Calculated properties

Q: What does r2SCAN+U shifted to the HSE06 gap give for RbSn2MoF8 (P-1)?
A: The onset of direct absorption at 1 per μm is 4.20 eV, the calculated onset above band gap is 0.49 eV, the onset of direct absorption at 10 per μm is 4.87 eV, the direct absorption at 589 nm is 0.00 per μm and the efficiency of an ideal solar cell 0.5 μm thick by direct absorption is 0.0 %.

Task: estimate the r2SCAN+U shifted to the HSE06 gap result for Li4Ni3Mn(PO4)4 (Pm).
Answer: onset of direct absorption at 1 per μm 4.29 eV, calculated onset above band gap 0.03 eV, onset of direct absorption at 10 per μm 5.78 eV, direct absorption at 589 nm 0.00 per μm and efficiency of an ideal solar cell 0.5 μm thick by direct absorption 0.0 %

Task: estimate the r2SCAN shifted to the HSE06 gap result for KNaAl2O(AsO4)2 (Pnma).
Answer: onset of direct absorption at 1 per μm 6.27 eV, calculated onset above band gap 0.50 eV, onset of direct absorption at 10 per μm 6.84 eV, direct absorption at 589 nm 0.00 per μm and efficiency of an ideal solar cell 0.5 μm thick by direct absorption 0.0 %

Q: What does r2SCAN+U shifted to the HSE06 gap give for FeAl(BO3)2 (R-3)?
A: The onset of direct absorption at 1 per μm is 3.91 eV, the calculated onset above band gap is 0.10 eV, the onset of direct absorption at 10 per μm is 4.09 eV, the direct absorption at 589 nm is 0.00 per μm and the efficiency of an ideal solar cell 0.5 μm thick by direct absorption is 0.1 %.

Q: What does r2SCAN+U+rVV10 shifted to the HSE06 gap give for CsCo2AsBr8 (R-3)?
A: The onset of direct absorption at 1 per μm is 3.29 eV, the calculated onset above band gap is 0.02 eV, the onset of direct absorption at 10 per μm is 3.49 eV, the direct absorption at 589 nm is 0.00 per μm and the efficiency of an ideal solar cell 0.5 μm thick by direct absorption is 2.3 %.

Task: estimate the r2SCAN shifted to the HSE06 gap result for ordered NaMg0.5Zn0.5F3 (P21/c).
Answer: onset of direct absorption at 1 per μm 8.71 eV, calculated onset above band gap 0.76 eV, onset of direct absorption at 10 per μm 9.20 eV, direct absorption at 589 nm 0.00 per μm and efficiency of an ideal solar cell 0.5 μm thick by direct absorption 0.0 %

Task: estimate the r2SCAN+rVV10 shifted to the HSE06 gap result for AsSBr (P21/c).
Answer: onset of direct absorption at 1 per μm 2.99 eV, calculated onset above band gap 0.22 eV, onset of direct absorption at 10 per μm 3.59 eV, direct absorption at 589 nm 0.00 per μm and efficiency of an ideal solar cell 0.5 μm thick by direct absorption 4.4 %

Task: estimate the r2SCAN+rVV10 shifted to the HSE06 gap result for Rb2LiSrCl5 (Cmc21).
Answer: onset of direct absorption at 1 per μm 6.56 eV, calculated onset above band gap 0.08 eV, onset of direct absorption at 10 per μm 7.53 eV, direct absorption at 589 nm 0.00 per μm and efficiency of an ideal solar cell 0.5 μm thick by direct absorption 0.0 %

Q: What does r2SCAN+rVV10 shifted to the HSE06 gap give for KYMnS3 (Cmcm)?
A: The onset of direct absorption at 1 per μm is 3.34 eV, the calculated onset above band gap is 0.26 eV, the onset of direct absorption at 10 per μm is 3.46 eV, the direct absorption at 589 nm is 0.00 per μm and the efficiency of an ideal solar cell 0.5 μm thick by direct absorption is 2.1 %.

Q: What does r2SCAN+U shifted to the HSE06 gap give for NaTl2Cr3F12 (C2/m)?
A: The onset of direct absorption at 1 per μm is 5.53 eV, the calculated onset above band gap is 0.66 eV, the onset of direct absorption at 10 per μm is 6.66 eV, the direct absorption at 589 nm is 0.00 per μm and the efficiency of an ideal solar cell 0.5 μm thick by direct absorption is 0.0 %.

Q: What does r2SCAN+U shifted to the HSE06 gap give for K3Li2VF8 (P-3m1)?
A: The onset of direct absorption at 1 per μm is 5.71 eV, the calculated onset above band gap is 2.09 eV, the onset of direct absorption at 10 per μm is 7.80 eV, the direct absorption at 589 nm is 0.00 per μm and the efficiency of an ideal solar cell 0.5 μm thick by direct absorption is 0.1 %.

Q: What does r2SCAN+rVV10 shifted to the HSE06 gap give for BaSr2MgBr8 (P2/m)?
A: The onset of direct absorption at 1 per μm is 5.31 eV, the calculated onset above band gap is 0.20 eV, the onset of direct absorption at 10 per μm is 6.16 eV, the direct absorption at 589 nm is 0.00 per μm and the efficiency of an ideal solar cell 0.5 μm thick by direct absorption is 0.0 %.